Crystal	Symmetry	System	Method	Remark	Result	measured
Rh2GaAl	Fm-3m	-	r2SCAN	-	theoretical band gap 0.0 eV	-
tetragonal Ni$_{3}$Zn	I4/mmm, #139	(110)-oriented surface	r2SCAN	-	work function 4.3 eV	-
Fe3Ge	I4/mmm	-	r2SCAN with spin–orbit coupling	-	spin magnetisation 1.84 T	Fe3Ge (hexagonal, P63/mmc): saturation moment per atom = 1.5 μB
tetragonal ordered Ba$_{0.5}$Sr$_{1.5}$Zn	P4mm, #99	(110)-oriented surface, thickness t = 11.1 Å	BEEF-vdW	doubtful: it includes the strain energy of another functional's geometry	surface energy 0.5 J/m²	-
amorphous Si$_{36.36}$N$_{18.18}$O$_{45.45}$ (at.%)	-	vacant nitrogen site (Va$_\text{N}$), site-averaged, E$_{F}$ at the VBM, chemical potential referenced to molecular N$_{2}$	HSE06	this method failed its lab check in oxides; a learned potential made the glass; HSE06 spreads holes too much in silica; a lower structure may be missing	formation energy (charge +2) 0.88 eV; formation energy (charge +1) 0.85 eV; formation energy (charge 0) 3.62 eV; formation energy (charge -1) 6.83 eV	-
ordered InP$_{0.75}$As$_{0.25}$	-	(11-20)-oriented slab, roughly 10 Å in thickness, a {110} face of the cubic parent, outermost arsenic substituted with antimony	HSEsol	-	theoretical smallest direct gap 1.638 eV	-
In6TeS3Se2	P3m1	O substituting for S (site 2 of 3), 1 in 9	HSE06+D3(BJ)	doubtful: it includes the strain energy of another functional's geometry	substitution energy -0.5 eV	-
monoclinic strontium peroxide (SrO$_{2}$)	C2/c, #15	(111)-oriented surface, top layer O, then Sr, O and O	r2SCAN	-	filled surface states above valence top 0.28 eV; tensile surface stress averaged over directions 1.2 N/m	-
VRu2Zn	P4/mmm	at 12 GPa	PET-OMAD-S (machine-learned potential)	-	lowest optical phonon at the zone centre (negative if imaginary) 157.1 cm⁻¹	-
orthorhombic silica (SiO$_{2}$)	P2$_{1}$2$_{1}$2$_{1}$, #19	-	HSE06+BSE	-	binding energy of the lowest direct exciton 1.320 eV; refractive index at 589 nm with excitons 1.535	SiO2 (quartz): refractive index = 1.544 (at 589 nm, single tabulated index); SiO2 (α-quartz, P3121): exciton binding energy = 0.6 eV (single crystal, approximate, absorption edge minus first exciton peak)
orthorhombic NbWB	Cmcm, #63	-	r2SCAN	-	plasma frequency 4.52 eV; rms Fermi velocity 5.87 ×10⁵ m/s; resistivity times mean free path 15.4 ×10⁻¹⁶ Ω m²; lowest plasma frequency 4.40 eV; highest plasma frequency 4.75 eV; resistivity times mean free path along best axis 13.8 ×10⁻¹⁶ Ω m²	-
cubic TiN(100)/tetragonal PdS(001)	-	-	r2SCAN+rVV10	this method failed a lab check: work of separation	work of separation 1.45 J/m²	-
monoclinic Co$_{3}$PdSe$_{8}$	C2/m, #12	-	r2SCAN+rVV10	-	net moment 0.0 μB per atom	-
Pnma YScO3(100) on F-43m BP(110)	-	-	r2SCAN+rVV10 with HSE06 band edges	-	valence offset (film less substrate) -3.12 eV; conduction offset (film less substrate) 1.24 eV	-
monoclinic Zr$_{5}$Se$_{8}$	Cm, #8	-	r2SCAN+rVV10	-	shear modulus 27 GPa; Young's modulus 68 GPa	-
Hf2Zr2C3	C2/m	-	r2SCAN	-	field gradient Vzz (Hf) -22.5 ×10²¹ V/m²; field gradient's asymmetry (Hf) 0.37; quadrupole coupling size (Hf) 1830 MHz; highest NQR line (Hf) 387 MHz; field gradient Vzz (Zr) 7.77 ×10²¹ V/m²; field gradient's asymmetry (Zr) 0.08	-
hexagonal Ta$_{2}$Ni$_{3}$Zn	P6$_{3}$/mmc, #194	-	r2SCAN	-	reflectance (450 nm) 59 %; reflectance (550 nm) 62 %; reflectance (633 nm) 60 %; reflectance (650 nm) 60 %	-
orthorhombic FeNiRhIr	Pmm2, #25	-	r2SCAN with spin–orbit coupling	-	orbital moments (spins along b, Fe) 0.057 μB; orbital moments (spins along b, Ni) 0.049 μB; orbital moments (spins along c, Fe) 0.074 μB	-
orthorhombic CsZnInAs$_{2}$	Pnma, #62	(010)-oriented surface	r2SCAN+rVV10	-	surface energy 0.5 J/m²	-
trigonal Sr$_{3}$AlTi$_{2}$O$_{9}$	P-3m1, #164	-	HSE06	-	theoretical band gap 0.0 eV	-
monoclinic CrP$_{4}$O$_{12}$	P2$_{1}$, #4	-	HSE06	-	theoretical band gap 1.7 eV	-
monoclinic GaSi$_{3}$C$_{3}$N	Pm, #6	(10-1)-oriented surface, top layer C, then Si, from the bulk band edges	r2SCAN	-	surface electron affinity 3.7 eV	-
orthorhombic RbCeAuTe$_{3}$	Cmcm, #63	-	r2SCAN+rVV10	-	mean electron mass 43.00 electron masses	-
monoclinic TiPt$_{3}$Ga	C2/c, #15	-	r2SCAN	-	quadrupole coupling size (Ga) 7.98 MHz; highest NQR line (Ga) 4.31 MHz	-